First-principles data

Q: What does PET-OMAD-S+D3(BJ) (machine-learned potential) give for Ge3Sn3N8 (P-6)?
A: The unit-cell volume is 191.7 Å³ and the number of atoms in the cell is 14.

Task: estimate the GFN1-xTB (tight binding) result for trigonal TiCo2NiSi5 (P3m1).
Answer: unit-cell volume 126.1 Å³ and number of formula units Z 1